Computed values

We ran r2SCAN+rVV10 on CaIn2As2 (space group R-3m) and found that its ⟨ω_ph⟩ is 139 cm-1, its Debye temperature from the mean phonon frequency is 266 K, its widest gap in the phonon density of states is 0 cm-1, its E_ZPE is 25.8 meV per atom and its heat capacity per unit mass at constant volume and 298 K is 0.285 kJ/(kg K).
When GaAlIn4P2As4 (space group Cm, #8) (+1.5% biaxial strain in the (001) plane) is calculated with PBE0 (remark: doubtful: the k-mesh, or the interpolation on it, may be too coarse), the calculated bandgap is 1.30 eV.
We ran r2SCAN+rVV10 on Cu6Sn5(100) [C2/c] on a SnSe(111) [Cmcm] substrate and found that its shortest interatomic distance across the interface is 2.39 Å and its interfacial dipole energy is 0.28 eV.
When Si-site As (As_Si) in amorphous O-Hf-Si-N (18.2 at.% Hf, 18.2 at.% Si and 18.2 at.% N, balance O) (mean over sites) is calculated with HSE (remark: this method missed its lab check in oxides; a learned potential made the glass; only 3 of 6 sites gave a value), the vertical trap level above the valence band edge for q = -1 → 0 is 0.22 eV and the vertical charge transition level below the CBM, charge -1 to 0 is 4.18 eV.